Computed values

## MgPt7 (Fm-3m, #225)
DFT (r2SCAN) results
remark: metallic, and in good metals electrons carry most of the heat
electronic thermal conductivity κ_e at 300 K estimated using the Wiedemann-Franz law: 68 W/mK
B/G ratio: 3.30
longitudinal sound velocity v_L: 4.23 km/s
v_t: 1.96 km/s
v_m: 2.21 km/s
T_Debye: 265 K
minimum lattice contribution to the thermal conductivity: 0.74 W/mK

## LuSn2Zn (P4/nmm, #129)
DFT (r2SCAN) results
remark: metallic, and in good metals electrons carry most of the heat
electronic thermal conductivity κ_e at 300 K estimated using the Wiedemann-Franz law: 28 W/mK
B/G ratio: 2.26
longitudinal sound velocity v_L: 3.53 km/s
v_t: 1.86 km/s
v_m: 2.08 km/s
T_Debye: 220 K
minimum lattice contribution to the thermal conductivity: 0.51 W/mK

## Ru7W (P-6m2, #187)
DFT (r2SCAN) results
remark: metallic, and in good metals electrons carry most of the heat
electronic thermal conductivity κ_e at 300 K estimated using the Wiedemann-Franz law: 51 W/mK
B/G ratio: 1.70
longitudinal sound velocity v_L: 6.68 km/s
v_t: 3.84 km/s
v_m: 4.26 km/s
T_Debye: 529 K
minimum lattice contribution to the thermal conductivity: 1.4 W/mK

## CaLaZn2 (Fm-3m, #225)
DFT (r2SCAN) results
remark: metallic, and in good metals electrons carry most of the heat
electronic thermal conductivity κ_e at 300 K estimated using the Wiedemann-Franz law: 23 W/mK
B/G ratio: 1.66
longitudinal sound velocity v_L: 4.00 km/s
v_t: 2.31 km/s
v_m: 2.56 km/s
T_Debye: 259 K
minimum lattice contribution to the thermal conductivity: 0.55 W/mK